Computed values

We ran DFT-r2SCAN on MnPd9Zr2 (P4/mmm) and found that its electron occupation of the 4d subshell per zirconium atom is 2.8, its occupied Zr 4d band center relative to the Fermi level is -3.12 eV, its electron occupation of the 3d subshell per manganese atom is 5.4, its occupied Mn 3d band center relative to the Fermi level is -2.98 eV, its electron occupation of the 4d subshell per palladium atom is 9.3 and its occupied Pd 4d band center relative to the Fermi level is -2.93 eV.

When C13H13N3O3 (P-1) is calculated with r2SCAN+rVV10, the electron occupation of the 2p subshell per carbon atom is 2.7, the barycentre of the filled part of the C 2p band referenced to the valence band edge Ev is -5.67 eV, the electron occupation of the 1s subshell per hydrogen atom is 0.7, the barycentre of the filled part of the H 1s band referenced to the valence band edge Ev is -6.32 eV, the electron occupation of the 2p subshell per oxygen atom is 4.3 and the barycentre of the filled part of the O 2p band referenced to the valence band edge Ev is -4.63 eV.

When Cu4La3Zn7 (C2/m) is calculated with DFT-r2SCAN, the electron occupation of the 5d subshell per lanthanum atom is 2.9, the occupied La 5d band center relative to the Fermi level is -2.28 eV, the electron occupation of the 4f subshell per lanthanum atom is 0.2, the occupied La 4f band center relative to the Fermi level is -1.55 eV, the electron occupation of the 3d subshell per copper atom is 9.7 and the occupied Cu 3d band center relative to the Fermi level is -3.14 eV.

We ran DFT-r2SCAN on AuCuNi (Cmcm) and found that its electron occupation of the 3d subshell per nickel atom is 8.9, its occupied Ni 3d band center relative to the Fermi level is -1.27 eV, its electron occupation of the 3d subshell per copper atom is 9.8, its occupied Cu 3d band center relative to the Fermi level is -2.60 eV, its electron occupation of the 5d subshell per gold atom is 9.7 and its occupied Au 5d band center relative to the Fermi level is -4.98 eV.

We ran DFT-r2SCAN on Pd7AuAs2 (I4/mmm) and found that its electron occupation of the 4d subshell per palladium atom is 9.2, its occupied Pd 4d band center relative to the Fermi level is -3.03 eV, its electron occupation of the 5d subshell per gold atom is 9.7, its occupied Au 5d band center relative to the Fermi level is -3.92 eV, its electron occupation of the 4s subshell per arsenic atom is 1.6 and its occupied As 4s band center relative to the Fermi level is -12.40 eV.

We ran DFT-r2SCAN on AgPd2Zr (Pmmn) and found that its electron occupation of the 4d subshell per zirconium atom is 2.9, its occupied Zr 4d band center relative to the Fermi level is -2.68 eV, its electron occupation of the 4d subshell per palladium atom is 9.3, its occupied Pd 4d band center relative to the Fermi level is -3.23 eV, its electron occupation of the 4d subshell per silver atom is 9.7 and its occupied Ag 4d band center relative to the Fermi level is -5.30 eV.

When Ag2Pd5Ti (I4/mmm) is calculated with DFT-r2SCAN, the electron occupation of the 3d subshell per titanium atom is 2.6, the occupied Ti 3d band center relative to the Fermi level is -2.75 eV, the electron occupation of the 4d subshell per palladium atom is 9.3, the occupied Pd 4d band center relative to the Fermi level is -2.95 eV, the electron occupation of the 4d subshell per silver atom is 9.8 and the occupied Ag 4d band center relative to the Fermi level is -4.60 eV.

When Os2Si2Th (I4/mmm) is calculated with DFT-r2SCAN, the electron occupation of the 6d subshell per thorium atom is 2.7, the occupied Th 6d band center relative to the Fermi level is -3.13 eV, the electron occupation of the 5f subshell per thorium atom is 0.6, the occupied Th 5f band center relative to the Fermi level is -2.10 eV, the electron occupation of the 5d subshell per osmium atom is 7.2 and the occupied Os 5d band center relative to the Fermi level is -2.79 eV.

We ran DFT-r2SCAN on Ga2PtRh3 (P2/m) and found that its electron occupation of the 4p subshell per gallium atom is 2.1 and its occupied Ga 4p band center relative to the Fermi level is -4.25 eV.